Simulation summary

Within PBEsol, monoclinic Rb3SiTe3 in C2/m (in the unit cell of K3SiTe3) is found to have a Debye temperature from elastic constants of 154.2 K.
tetragonal Cd4SSeTe2 in P-42m was studied in LDA, where its Debye temperature from elastic constants equals 179.3 K.
Within SevenNet-0 (machine-learned potential), monoclinic Al2MoCrV2Nb2 in Pm (1/1 SL) is found to have a Debye temperature from elastic constants of 400.5 K.
Within GFN1-xTB (tight binding), orthorhombic Al4InP3As2 in Imm2 is found to have a Debye temperature from elastic constants of 347.4 K.